First-principles data

Q: What does r2SCAN+rVV10 shifted to the HSE06 gap give for C8H11NO2S (P-1)?
A: The refractive index at 589 nm (at 37° from c) is 1.57, the refractive index at 589 nm (at 29° from a) is 1.81 and the refractive index at 589 nm (at 40° from b) is 1.88.

Q: What does r2SCAN+U shifted to the HSE06 gap give for MgMnP2O7 (C2)?
A: The refractive index at 589 nm (at 21° from c) is 1.66, the refractive index at 589 nm (at 34° from a) is 1.67 and the refractive index at 589 nm (along b) is 1.68.

Q: What does r2SCAN+rVV10 shifted to the HSE06 gap give for Zn3PBr2F (Pm)?
A: The refractive index at 589 nm (at 32° from a) is 2.02, the refractive index at 589 nm (at 26° from c) is 2.11 and the refractive index at 589 nm (along b) is 2.17.

Q: What does r2SCAN shifted to the HSE06 gap+SOC give for TlPbF3 (R3c)?
A: The refractive index at 589 nm (across c) is 1.93 and the refractive index at 589 nm (along c) is 2.00.